## AlIn2Sb3 (No. 63)
PBEsol results
volume of the conventional unit cell (Z = 4): 611.1 Å³

## BaGeSiO5 (No. 33)
HSE06 results
volume of the conventional unit cell (32 atoms): 511.0 Å³

## BaLaMgTaO6 (P21)
r²SCAN results
volume of the conventional unit cell (Z = 2): 262.8 Å³

## NaPb (P4/mmm)
PBEsol results
volume of the conventional unit cell: 55.32 Å³
number of formula units Z: 1

## InGaAs2 (Cm)
PET-OMat-S (machine-learned potential) results
volume of the conventional unit cell: 426.0 Å³
number of formula units Z: 4

## LiLaOS (No. 129)
LDA results
volume of the conventional unit cell: 132.0 Å³
number of formula units Z: 2

## Pt2PdGe (C2/m)
HSE06 results
volume of the conventional unit cell: 241.1 Å³
number of atoms in the cell: 16

## NaTl-type GaLi
r²SCAN results
volume of the conventional unit cell (16 atoms): 234.9 Å³

## Ba3OTe2 (No. 164)
HSE06 results
volume of the conventional unit cell (6 atoms): 207.5 Å³

## VTaC2 (No. 164)
revPBE results
volume of the conventional unit cell (Z = 1): 43.22 Å³

## Ti2Fe2CoPtAl2 (P-4m2)
r²SCAN results
volume of the conventional unit cell: 104.2 Å³
number of formula units Z: 1

## ordered Ta3WSe0.5S0.5Te7 (No. 6)
r2SCAN+rVV10 results
volume of the conventional unit cell (24 atoms): 627.8 Å³